Calculated properties

Compound & Symmetry & Case & Method & Remark & Dissociative adsorption barrier of gas-phase H$_{2}$O (RPBE) [eV] & ΔE‡(H$_{2}$O* dissociation, RPBE) [eV] & RPBE energy of the H$_{2}$O dissociation transition state relative to the gas-phase molecule and clean surface [eV] & RPBE energy of H$_{2}$O fragments coadsorbed on neighboring sites [eV] \\
\hline
InTi3N2 & P63/mmc & (10-10) surface & RPBE & on (10−10), next to Ti & 0.01 & 0.49 & 0.01 & -1.31 \\